DFT results

PET-OMAD-S (machine-learned potential) gives orthorhombic nickel germanide [Pnma, no. 62] a cell volume of 104.8 Å³ and a number of formula units Z of 4.
PBEsol+D3 predicts that trigonal In6P5As [P3m1, no. 156] has a volume of the unit cell (Z = 1) of 303.1 Å³.
r2SCAN predicts that orthorhombic Mg3Ir2Si3 [Pnma, no. 62] has a cell volume V of 544.0 Å³, a number of atoms in the cell of 32 and a volume per atom of 17.00 Å³.
r2SCAN predicts that hexagonal V2CSb [P63/mmc, no. 194] has a unit cell volume (8 atoms) of 109.0 Å³.